DFT results

wolframite-type scandium niobate, holes / HSE06+SOC / Seebeck coefficient at 900 K (doping 1e+18 per cm³) 880 μV/K / Seebeck coefficient at 900 K (doping 1e+19 per cm³) 682 μV/K / Seebeck coefficient at 900 K (doping 1e+20 per cm³) 483 μV/K / Seebeck coefficient at 900 K (doping 1e+21 per cm³) 286 μV/K
thorium dioxide (Fm3̄m, cubic), holes / HSE06+SOC / Seebeck coefficient at 900 K (doping 1e+18 per cm³) 889 μV/K / Seebeck coefficient at 900 K (doping 1e+19 per cm³) 690 μV/K / Seebeck coefficient at 900 K (doping 1e+20 per cm³) 492 μV/K / Seebeck coefficient at 900 K (doping 1e+21 per cm³) 295 μV/K
BaNiN₃ (C2/m, monoclinic), holes / HSE06+SOC / Seebeck coefficient at 900 K (doping 1e+18 per cm³) 788 μV/K / Seebeck coefficient at 900 K (doping 1e+19 per cm³) 591 μV/K / Seebeck coefficient at 900 K (doping 1e+20 per cm³) 393 μV/K / Seebeck coefficient at 900 K (doping 1e+21 per cm³) 198 μV/K
CaAl₂C₂ (P3̄m1, trigonal), holes / HSE06+SOC / Seebeck coefficient at 900 K (doping 1e+18 per cm³) 748 μV/K / Seebeck coefficient at 900 K (doping 1e+19 per cm³) 550 μV/K / Seebeck coefficient at 900 K (doping 1e+20 per cm³) 354 μV/K / Seebeck coefficient at 900 K (doping 1e+21 per cm³) 171 μV/K